Calculated properties

Q: What does DFT (LDA) give for cubic Mg₃Dy (Fm3̄m) (remark: not the ground state)?
A: The total magnetic moment is 4.63 μB/formula unit.